Computed values

## SrAu3Zn2 (space group Cmcm, #63)
r²SCAN results
unit cell volume: 500.9 Å³
number of atoms in the cell: 24

## HfZrTi2N4 (space group Pmmm, #47)
PBEsol results
cell volume V: 84.63 Å³
number of atoms in the cell: 8

## TiNb2Ru3As3 (space group Imm2, #44)
r²SCAN results
volume of the unit cell (Z = 2): 310.3 Å³
volume per atom: 17.24 Å³

## CrSiO4(TeO3) (space group R-3m, #166)
r2SCAN+rVV10 results
unit cell volume (hexagonal axes, 60 atoms): 864.0 Å³
volume per atom: 14.40 Å³

## Li3Bi3Si2O10 (space group Pc, #7)
r²SCAN results
unit cell volume (36 atoms): 473.8 Å³
volume per atom: 13.16 Å³

## SnPb2STe2 (space group Imm2, #44)
PBEsol results
unit cell volume: 359.7 Å³
number of formula units Z: 2
volume per atom: 29.97 Å³

## CeGa6 (space group P4/nbm, #125)
r²SCAN results
unit-cell volume (14 atoms): 278.9 Å³

## PdIrSi2 (space group P4mm, #99)
HSE06 results
unit cell volume: 55.05 Å³
number of atoms in the cell: 4

## In4NPAs2 (space group R3m)
PET-MAD-S 1.6 (machine-learned potential) results
cell volume V (hexagonal axes, 24 atoms): 581.4 Å³
volume per atom: 24.22 Å³

## ZrTiSi4 (space group F222)
PBE results
conventional cell volume (24 atoms): 373.2 Å³

## zincblende CdTe (space group F-43m, #216)
MACE-MPA-0 (machine-learned potential) results
cell volume: 294.5 Å³
number of atoms in the cell: 8

## AgZnGaSe3 (space group I-42d, #122)
r2SCAN+rVV10 results
unit cell volume (48 atoms): 1140 Å³
volume per atom: 23.75 Å³